First-principles data

Within HSE06, Ca2Ge3O8 (space group R-3m) is found to have a conventional cell volume (hexagonal axes, 39 atoms) of 454.7 Å³. Within r²SCAN+rVV10, CaCd(OH)2Cl2 (space group P3m1) is found to have a conventional cell volume of 120.8 Å³ and a number of formula units Z of 1. CdGeO3 (space group R-3c) was studied in PET-OMAD-S (machine-learned potential), where its conventional cell volume (hexagonal axes) equals 311.0 Å³, its number of atoms in the cell equals 30 and its volume per atom equals 10.37 Å³. P2Br3Cl4 (space group P-1) was studied in r²SCAN+D4, where its conventional cell volume equals 571.7 Å³ and its number of atoms in the cell equals 18. Within PBEsol, the cadmium tin bismuth arsenide Cd2Sn2BiAs3 (space group C2) is found to have a conventional cell volume (Z = 2) of 479.9 Å³. Zn2Sn2As3P (space group C2) was studied in vdW-DF-cx, where its conventional cell volume (16 atoms) equals 405.2 Å³. Ru2VIn (space group Fm-3m) was studied in r²SCAN+rVV10, where its conventional cell volume (Z = 4) equals 234.7 Å³. GeSi5C5Sn (space group Pmm2) was studied in PBEsol, where its conventional cell volume equals 150.4 Å³ and its number of formula units Z equals 1. the niobium gold carbide Nb2AuC (space group R-3m) was studied in r²SCAN, where its conventional cell volume (hexagonal axes) equals 180.3 Å³ and its number of atoms in the cell equals 12. Within r²SCAN, Mg2TiRu2 intermetallic (space group I4/mmm) is found to have a conventional cell volume of 160.3 Å³, a number of atoms in the cell of 10 and a volume per atom of 16.03 Å³. the chromium fluoride CrF3 (space group R-3c) was studied in HSE06, where its conventional cell volume (hexagonal axes, Z = 6) equals 294.1 Å³ and its volume per atom equals 12.25 Å³. Within r²SCAN+U, NiGeTeO6 (space group P-31c) is found to have a conventional cell volume (Z = 2) of 190.6 Å³.